Mg4VO5 [I4/m] was studied in r2SCAN+U, where its F_vib(50 K) equals 72 meV atom⁻¹, its F_vib(100 K) equals 72 meV atom⁻¹, its F_vib(200 K) equals 67 meV atom⁻¹, its F_vib(298 K) equals 56 meV atom⁻¹, its F_vib(600 K) equals -13 meV atom⁻¹ and its F_vib(1000 K) equals -161 meV atom⁻¹.
Within DFT-r2SCAN, TiFeRhPt [I4̄m2] is found to have a number of 3d electrons per titanium atom in filled states of 2.8, a Ti 3d-band center vs. E_F (occupied states) of -2.39 eV, a number of 3d electrons per iron atom in filled states of 6.5, a Fe 3d-band center vs. E_F (occupied states) of -3.08 eV, a number of 4d electrons per rhodium atom in filled states of 8.4 and a Rh 4d-band center vs. E_F (occupied states) of -2.76 eV.
GaAlS₃ [Cmc2₁] was studied in PBEsol+D3(BJ) (remark: doubtful: it includes the strain energy of another functional's geometry), where its ΔE_f equals -1.00 eV per atom.
Within DFT-r2SCAN, ZnTiO₃ [Cmc2₁] is found to have a thermal expansion contribution to the band gap temperature coefficient at 300 K of -0.19 meV/K, a lattice expansion contribution to the zero-point renormalization of the band gap of -15 meV and a thermal expansion contribution to the band gap renormalization at 300 K (including zero-point expansion) of -60 meV.
Nb₄VS₈ [P6₃/mmc] was studied in DFT-PBEsol, where its bulk resistivity at room temperature equals 78.0 uOhm cm.
Fe replacing Ca (Fe_Ca) in Ca₃BN₃ [P4/mmm] (on the 1a site, fractional coordinates 0, 0, 0) was studied in r2SCAN with HSE06 band edges, where its (0/1+) charge transition level above the VBM equals 0.81 eV and its (0/1+) charge transition level below the CBM equals 0.52 eV.
BaPd₂Ge₂ [I4/mmm] was studied in DFT-r2SCAN, where its principal component of the electric field gradient at the barium site equals -6.86 ×10²¹ V/m², its η_Q(Ba) equals 0.00, its Ba quadrupolar coupling constant C_Q (absolute value) equals 39.1 MHz, its highest ν_NQR(Ba) equals 19.6 MHz, its principal component of the electric field gradient at the palladium site equals 3.74 ×10²¹ V/m² and its η_Q(Pd) equals 0.00.
Within HISS+SOC, ZnSe [R3m] is found to have a theoretical E_g of 2.75 eV. Experiment gives ZnSe (F-43m) a band gap of 2.6 eV (300 K).
Within DFT-r2SCAN, SrZnO2 [P3121] is found to have a peak center of the strongest Raman line of 140 cm-1, a strongest Raman peak area as % of total spectral area of 30, a scattering efficiency of the strongest Raman-active phonon of 48 ×10⁻⁹ per cm per sr, a spectrally integrated Raman efficiency (all bands) of 160 ×10⁻⁹ per cm per sr and a mean optical dielectric constant of 3.64.
MnIn₂PaO₆ [R3] was studied in r2SCAN+U, where its DOS(E_F) (with SOC) equals 0.37 per eV per atom.
K₃TlPa₂Te₆ [C2/m] was studied in DFT-HSE06, where its theoretical E_g equals 1.35 eV.
Ni₅Cu₇ [Cmmm] was studied in DFT-r2SCAN, where its electronic density of states at the Fermi level N(E_F) equals 0.67 per eV per atom.
Li2BaPu2O7 [I4/mmm] was studied in DFT-r2SCAN, where its ΔE_f equals -2.86 eV per atom.
Within DFT-r2SCAN, TlAgSnF₆ [P312] is found to have a density of states effective mass for electrons of 0.67 m_0, an effective density of states in the conduction band at 300 K of 1.4e+19 cm⁻³, an energy separation to the next conduction band of 3.01 eV, an effective mass of holes of 43 m_0, an effective hole mass for density of states calculations of 33 m_0 and an effective DOS N_v (T = 300 K) of 4.7e+21 cm⁻³.
Within r2SCAN+rVV10, PdSbTe₄ [P2/m] is found to have a DOS(E_F) (with SOC) of 0.46 per eV per atom.
Within PET-MAD-S 1.6 (machine-learned potential), MoIr₃Al₂ [P4/mmm] is found to have a modulus of rigidity (Hill average) of 131.8 GPa, a Young's modulus (Voigt–Reuss–Hill average) of 330.6 GPa, a C11 of 425.9 GPa, a C12 of 81.67 GPa, a C13 of 176.5 GPa and a C33 of 296.4 GPa.
Within DFT-r2SCAN, SrPdZn [Pnma] is found to have a real part of the dielectric constant at a wavelength of 633 nm of -6.1 and an ε″(633 nm) of 18.
Ce₂Te₅ [Cmcm] was studied in DFT-HSE06, where its theoretical E_g equals 0.00 eV.
Within DFT-r2SCAN, ZnGa4As4S [R3m] is found to have a min. optical phonon freq. at Γ (imag. as negative) of 44.99 cm-1.
Ca₅Sb₃ [P6₃/mcm] was studied in r2SCAN+rVV10, where its total spin moment (SOC included) equals 0.92 μB per formula unit.
Within r2SCAN+rVV10 with HSE06 band edges, a Mo-on-Hf antisite (Mo_Hf) in alpha-HfMo₂O₈ (Wyckoff position 2b at (0, 0, 0)) is found to have a 0–0 transition energy for electron capture starting from charge state +2 of 2.36 eV, a Franck–Condon relaxation energy on electron trapping by the +2 charge state of 0.60 eV, a mean phonon energy ħω for electron capture at q = +2 of 93 meV, a lower bound on the Huang–Rhys factor S for electron capture in charge state +2 of 6.5, a classical barrier height E_b for radiationless electron capture at defect charge +2 of 1.28 eV and a luminescence peak if a centre of charge +2 captures an electron radiatively of 1.76 eV.
Within r2SCAN+rVV10, Cmcm ScSi(111) on Fm-3m PbS(100) (remark: this method failed a lab check: work of separation) is found to have a W_sep of 1.03 J/m².
Ti₄AuGaN₂ [P6̄m2] was studied in DFT-r2SCAN, where its real part of the dielectric constant at a wavelength of 633 nm equals -0.24 and its ε″(633 nm) equals 20.
Within DFT-r2SCAN, In₂Nb₃F₉ [C2/m] is found to have an electron effective mass at 5° from the normal to the ab plane of 14 m_0 and an electron effective mass along b of 22 m_0.
Within DFT-r2SCAN, Y2Pt3Al9 [C2/c] is found to have an yttrium 4d density of states at the Fermi energy per eV per yttrium atom of 0.73, a platinum 5d density of states at the Fermi energy per eV per platinum atom of 0.16 and an aluminum 3p density of states at the Fermi energy per eV per aluminum atom of 0.13.
La₃Pd₂Ag₄ [C2/m] was studied in DFT-r2SCAN, where its electronic density of states at the Fermi level N(E_F) equals 0.63 per eV per atom.
SrLaMgRuO₆ [Pc] was studied in r2SCAN and HSE06 (remark: signs depend on the cell's orientation), where its piezoelectric modulus d11 equals -0.9 pC/N, its piezoelectric modulus d12 equals 0.0 pC/N, its piezoelectric modulus d13 equals 0.3 pC/N, its piezoelectric modulus d15 equals -2.8 pC/N, its piezoelectric modulus d24 equals 2.0 pC/N and its piezoelectric modulus d26 equals -1.0 pC/N.
Within r2SCAN+rVV10, W₃MoTe₂Se₄S₂ [P3m1] is found to have an absorptive part of the interband relative permittivity at 3 eV of 14 and an absorptive part of the interband relative permittivity at 5 eV of 14.
Within PBE0-1/3, Au₂MgSiS₃Se [Cm] is found to have a theoretical E_g of 3.18 eV.
BiIn₃S₄ [Cc] was studied in r2SCAN+rVV10, where its cell volume per atom equals 25.4 Å3/atom.
Within DFT-r2SCAN, MgTiIrGa [F-43m] is found to have a K_0 of 162 GPa.
HfPd₂Pt₅ [Fmmm] was studied in DFT-r2SCAN, where its η_Q(Pd) equals 0.75.